When Hf2Na2Se6U [C2/m, #12] is calculated with r²SCAN+rVV10, the net spin moment is 0.3 μB per atom.